PBEsol+DMFT gives Ta15Ru (space group Pm-3m) a largest lasting magnetic moment of any d shell in the paramagnetic regime of 0.040 μ_B, a largest equal-time local magnetic moment of any d shell of 1.525 μ_B and a quasiparticle mass enhancement factor m*/mb of 1.005.

r²SCAN with HSE06 band edges gives a substitutional iron impurity at the zinc site in Zn2TaN3 (space group Cmc21) an Ec − ε(+1/+2) of 3.40 eV, an ε(0/+1) − Ev of 2.04 eV, an Ec − ε(0/+1) of 1.45 eV, an ε(−1/0) − Ev of 3.04 eV and an Ec − ε(−1/0) of 0.45 eV.